Calculated properties

MACE-MPA-0 (machine-learned potential) gives Pb6SiS8 (No. 216) a unit cell volume (Z = 4) of 2072 Å³.
r2SCAN+rVV10 predicts that lead metatantalate (No. 12) has a unit cell volume (18 atoms) of 264.0 Å³.
MACE-MPA-0+D3(BJ) (machine-learned potential) gives W3MoSe5Te3 (No. 6) a unit cell volume of 264.7 Å³ and a number of atoms in the cell of 12.
r2SCAN+U predicts that CrClF2 (No. 136) has a unit cell volume of 227.4 Å³ and a number of atoms in the cell of 16.